crystal	space group	theory	vibrational entropy (50 K) [J/(mol K)]	vibrational entropy (100 K) [J/(mol K)]	vibrational entropy (200 K) [J/(mol K)]	vibrational entropy (298 K) [J/(mol K)]	vibrational entropy (600 K) [J/(mol K)]	vibrational entropy (1000 K) [J/(mol K)]	observed
Zn2SnSiN4	Pmn21	r²SCAN	7.2	32.0	85.6	134.4	247.2	342.4	-
thiogallate-type CdAl2Se4	-	r2SCAN+rVV10	34.3	89.6	176.4	238.0	354.2	441.7	-
Gd2W3O12	Pbcn	r²SCAN	78	177	338	459	707	911	Gd2W3O12 (C2/c): standard entropy = 385 J/(mol K) (298 K)
type-II clathrate Ge	-	r²SCAN	3.1	10.0	22.5	31.3	48.0	60.6	Ge (cubic, Fd-3m): standard entropy = 31 J/(mol K)